According to r²SCAN+U, O$_{9}$Sc$_{2}$Ti$_{4}$ (space group Cc) has an ω$_{max}$ of 713 cm^-1, a highest zone-centre LO frequency of 713 cm^-1, an average phonon frequency of 367 cm^-1, a Debye temperature Θ$_{D}$ based on the mean phonon frequency ⟨ω⟩ of 704 K, a largest gap in the phonon spectrum of 0 cm^-1 and a ZPE of 68.2 meV per atom. At the r²SCAN+U level, LiO$_{8}$U$_{3}$ (space group Amm2) shows an ω$_{max}$ of 796 cm^-1, a highest zone-centre LO frequency of 784 cm^-1, an average phonon frequency of 303 cm^-1, a Debye temperature Θ$_{D}$ based on the mean phonon frequency ⟨ω⟩ of 581 K, a largest gap in the phonon spectrum of 74 cm^-1 and a ZPE of 56.4 meV per atom. At the r²SCAN level, BaIrO$_{6}$Pd (space group P312) shows an ω$_{max}$ of 693 cm^-1, an average phonon frequency of 356 cm^-1, a Debye temperature Θ$_{D}$ based on the mean phonon frequency ⟨ω⟩ of 682 K, a largest gap in the phonon spectrum of 150 cm^-1, a ZPE of 66.1 meV per atom and a specific heat capacity at constant volume c$_{V}$ (T = 298 K) of 0.320 J/(g K). At the r²SCAN level, C$_{2}$CoN$_{7}$Sr$_{6}$ (space group P2$_{1}$2$_{1}$2) shows an ω$_{max}$ of 2063 cm^-1, a highest zone-centre LO frequency of 2063 cm^-1, an average phonon frequency of 368 cm^-1, a Debye temperature Θ$_{D}$ based on the mean phonon frequency ⟨ω⟩ of 707 K, a largest gap in the phonon spectrum of 728 cm^-1 and a ZPE of 68.5 meV per atom. According to r²SCAN+rVV10, AgAsK$_{2}$ (space group Cmcm) has an ω$_{max}$ of 241 cm^-1, a highest zone-centre LO frequency of 241 cm^-1, an average phonon frequency of 109 cm^-1, a Debye temperature Θ$_{D}$ based on the mean phonon frequency ⟨ω⟩ of 210 K, a largest gap in the phonon spectrum of 0 cm^-1 and a ZPE of 20.3 meV per atom. At the r²SCAN level, GdBi2O4I (space group P4/mmm) shows an ω$_{max}$ of 553 cm^-1, an average phonon frequency of 240 cm^-1, a Debye temperature Θ$_{D}$ based on the mean phonon frequency ⟨ω⟩ of 461 K, a largest gap in the phonon spectrum of 0 cm^-1, a ZPE of 44.7 meV per atom and a specific heat capacity at constant volume c$_{V}$ (T = 298 K) of 0.226 J/(g K). At the r²SCAN+rVV10 level, Cu2HgGeTeSe3 (space group Cm) (remark: may be too low, without LO-TO splitting) shows an ω$_{max}$ of 266 cm^-1. At the r²SCAN level, Co3Al3Si4 (space group Im-3m) shows an ω$_{max}$ of 450 cm^-1, an average phonon frequency of 271 cm^-1, a Debye temperature Θ$_{D}$ based on the mean phonon frequency ⟨ω⟩ of 520 K, a largest gap in the phonon spectrum of 0 cm^-1, a ZPE of 50.4 meV per atom and a specific heat capacity at constant volume c$_{V}$ (T = 298 K) of 0.579 J/(g K). At the r²SCAN+U level, AlO$_{3}$V (space group P2$_{1}$/m) shows an ω$_{max}$ of 905 cm^-1, a highest zone-centre LO frequency of 892 cm^-1, an average phonon frequency of 452 cm^-1, a Debye temperature Θ$_{D}$ based on the mean phonon frequency ⟨ω⟩ of 867 K, a largest gap in the phonon spectrum of 14 cm^-1 and a ZPE of 84.1 meV per atom. According to r²SCAN, Cu$_{3}$NbSSe$_{3}$ (space group R3m) has an ω$_{max}$ of 423 cm^-1, a highest zone-centre LO frequency of 423 cm^-1, an average phonon frequency of 172 cm^-1, a Debye temperature Θ$_{D}$ based on the mean phonon frequency ⟨ω⟩ of 331 K, a largest gap in the phonon spectrum of 89 cm^-1 and a ZPE of 32.1 meV per atom. At the r²SCAN level, SrAl2O4 (space group P21) shows an ω$_{max}$ of 938 cm^-1, a highest zone-centre LO frequency of 938 cm^-1, an average phonon frequency of 427 cm^-1, a Debye temperature Θ$_{D}$ based on the mean phonon frequency ⟨ω⟩ of 818 K, a largest gap in the phonon spectrum of 35 cm^-1 and a ZPE of 79.3 meV per atom. At the r²SCAN+U level, Ca$_{2}$F$_{8}$Mo (space group C2/m) shows an ω$_{max}$ of 627 cm^-1, a highest zone-centre LO frequency of 627 cm^-1, an average phonon frequency of 286 cm^-1, a Debye temperature Θ$_{D}$ based on the mean phonon frequency ⟨ω⟩ of 550 K, a largest gap in the phonon spectrum of 0 cm^-1 and a ZPE of 53.3 meV per atom. At the r²SCAN level, ordered In$_{0.5}$Al$_{0.5}$F$_{3}$ (space group R$\bar{3}$) shows an ω$_{max}$ of 725 cm^-1, a highest zone-centre LO frequency of 725 cm^-1, an average phonon frequency of 326 cm^-1, a Debye temperature Θ$_{D}$ based on the mean phonon frequency ⟨ω⟩ of 626 K, a largest gap in the phonon spectrum of 53 cm^-1 and a ZPE of 60.7 meV per atom. At the r²SCAN level, HP3-S$_{2}$Si shows an ω$_{max}$ of 588 cm^-1, a highest zone-centre LO frequency of 583 cm^-1, an average phonon frequency of 306 cm^-1, a Debye temperature Θ$_{D}$ based on the mean phonon frequency ⟨ω⟩ of 586 K, a largest gap in the phonon spectrum of 45 cm^-1 and a ZPE of 56.8 meV per atom. According to r²SCAN, AgF$_{5}$Mg$_{2}$ (space group Cmcm) has an ω$_{max}$ of 579 cm^-1, a highest zone-centre LO frequency of 579 cm^-1, an average phonon frequency of 278 cm^-1, a Debye temperature Θ$_{D}$ based on the mean phonon frequency ⟨ω⟩ of 532 K, a largest gap in the phonon spectrum of 0 cm^-1 and a ZPE of 51.6 meV per atom. According to r²SCAN, La2Pt2O5 (space group P42/m) has an ω$_{max}$ of 611 cm^-1, a highest zone-centre LO frequency of 611 cm^-1, an average phonon frequency of 305 cm^-1, a Debye temperature Θ$_{D}$ based on the mean phonon frequency ⟨ω⟩ of 585 K, a largest gap in the phonon spectrum of 56 cm^-1 and a ZPE of 56.7 meV per atom. At the r²SCAN+rVV10 level, Br$_{4}$HgLi$_{2}$ (space group I$\bar{4}$) shows an ω$_{max}$ of 363 cm^-1, a highest zone-centre LO frequency of 361 cm^-1, an average phonon frequency of 151 cm^-1, a Debye temperature Θ$_{D}$ based on the mean phonon frequency ⟨ω⟩ of 289 K, a largest gap in the phonon spectrum of 123 cm^-1 and a ZPE of 28.0 meV per atom. At the r²SCAN level, perovskite-type BRh$_{3}$Y (space group Pm$\bar{3}$m) shows an ω$_{max}$ of 640 cm^-1, an average phonon frequency of 233 cm^-1, a Debye temperature Θ$_{D}$ based on the mean phonon frequency ⟨ω⟩ of 447 K, a largest gap in the phonon spectrum of 240 cm^-1, a ZPE of 43.4 meV per atom and a specific heat capacity at constant volume c$_{V}$ (T = 298 K) of 0.267 J/(g K). According to r²SCAN+U+rVV10, Cs3FeBr5 (space group I4/mcm) has an ω$_{max}$ of 259 cm^-1, a highest zone-centre LO frequency of 258 cm^-1, an average phonon frequency of 83 cm^-1, a Debye temperature Θ$_{D}$ based on the mean phonon frequency ⟨ω⟩ of 159 K, a largest gap in the phonon spectrum of 71 cm^-1 and a ZPE of 15.4 meV per atom. According to r²SCAN+rVV10, ordered InSb$_{0.5}$As$_{0.5}$ (space group I$\bar{4}$2d) (remark: may be too low, without LO-TO splitting) has an ω$_{max}$ of 218 cm^-1. At the r²SCAN level, O$_{3}$PdSe (space group Pnma) shows an ω$_{max}$ of 854 cm^-1, a highest zone-centre LO frequency of 854 cm^-1, an average phonon frequency of 356 cm^-1, a Debye temperature Θ$_{D}$ based on the mean phonon frequency ⟨ω⟩ of 683 K, a largest gap in the phonon spectrum of 116 cm^-1 and a ZPE of 66.2 meV per atom. According to r²SCAN, F$_{4}$MgRbTl (space group I4mm) has an ω$_{max}$ of 517 cm^-1, a highest zone-centre LO frequency of 517 cm^-1, an average phonon frequency of 207 cm^-1, a Debye temperature Θ$_{D}$ based on the mean phonon frequency ⟨ω⟩ of 396 K, a largest gap in the phonon spectrum of 0 cm^-1 and a ZPE of 38.4 meV per atom. At the r²SCAN+rVV10 level, AgFe2GaTe4 (space group I-42m) shows an ω$_{max}$ of 222 cm^-1, a highest zone-centre LO frequency of 222 cm^-1, an average phonon frequency of 127 cm^-1, a Debye temperature Θ$_{D}$ based on the mean phonon frequency ⟨ω⟩ of 245 K, a largest gap in the phonon spectrum of 41 cm^-1 and a ZPE of 23.7 meV per atom. At the r²SCAN level, BaBiGaO$_{4}$ (space group P2$_{1}$/m) shows an ω$_{max}$ of 715 cm^-1, a highest zone-centre LO frequency of 715 cm^-1, an average phonon frequency of 285 cm^-1, a Debye temperature Θ$_{D}$ based on the mean phonon frequency ⟨ω⟩ of 547 K, a largest gap in the phonon spectrum of 76 cm^-1 and a ZPE of 53.0 meV per atom. At the r²SCAN+U level, MgMnO$_{6}$Sb (space group P$\bar{3}$1c) (remark: may be too low, without LO-TO splitting) shows an ω$_{max}$ of 673 cm^-1. At the r²SCAN level, Gd$_{2}$MoO$_{6}$ (space group I4$_{1}$/acd) shows an ω$_{max}$ of 916 cm^-1, an average phonon frequency of 347 cm^-1, a Debye temperature Θ$_{D}$ based on the mean phonon frequency ⟨ω⟩ of 665 K, a largest gap in the phonon spectrum of 149 cm^-1, a ZPE of 64.5 meV per atom and a specific heat capacity at constant volume c$_{V}$ (T = 298 K) of 0.342 J/(g K). According to r²SCAN, CeFN (space group P4/nmm) has an ω$_{max}$ of 646 cm^-1, a highest zone-centre LO frequency of 612 cm^-1, an average phonon frequency of 277 cm^-1, a Debye temperature Θ$_{D}$ based on the mean phonon frequency ⟨ω⟩ of 530 K, a largest gap in the phonon spectrum of 0 cm^-1 and a ZPE of 51.4 meV per atom. According to r²SCAN, AsLaOZn (space group R$\bar{3}$m) has an ω$_{max}$ of 525 cm^-1, a highest zone-centre LO frequency of 525 cm^-1, an average phonon frequency of 190 cm^-1, a Debye temperature Θ$_{D}$ based on the mean phonon frequency ⟨ω⟩ of 365 K, a largest gap in the phonon spectrum of 0 cm^-1 and a ZPE of 35.4 meV per atom. According to r²SCAN, Sr6Sc2Al4O15 (space group C2) has an ω$_{max}$ of 963 cm^-1, a highest zone-centre LO frequency of 962 cm^-1, an average phonon frequency of 353 cm^-1, a Debye temperature Θ$_{D}$ based on the mean phonon frequency ⟨ω⟩ of 678 K, a largest gap in the phonon spectrum of 98 cm^-1 and a ZPE of 65.7 meV per atom. According to r²SCAN+U, FeLiO$_{10}$Se$_{4}$ (space group Pnc2) has an ω$_{max}$ of 906 cm^-1, an average phonon frequency of 355 cm^-1, a Debye temperature Θ$_{D}$ based on the mean phonon frequency ⟨ω⟩ of 680 K, a largest gap in the phonon spectrum of 101 cm^-1, a ZPE of 65.9 meV per atom and a specific heat capacity at constant volume c$_{V}$ (T = 298 K) of 0.568 J/(g K). At the r²SCAN level, Tl2Ni3Se4 (space group Fmmm) (remark: may be too low, without LO-TO splitting) shows an ω$_{max}$ of 300 cm^-1. At the r²SCAN+U+rVV10 level, CaPbMnCl6 (space group P-31c) shows an ω$_{max}$ of 296 cm^-1, an average phonon frequency of 142 cm^-1, a Debye temperature Θ$_{D}$ based on the mean phonon frequency ⟨ω⟩ of 273 K, a largest gap in the phonon spectrum of 0 cm^-1, a ZPE of 26.4 meV per atom and a specific heat capacity at constant volume c$_{V}$ (T = 298 K) of 0.415 J/(g K).